Simulation summary

We ran rev-vdW-DF2 on SnCl$_{2}$ (No. 225) and found that its ΔE (vs. Pnma phase) is 53.13 meV per atom.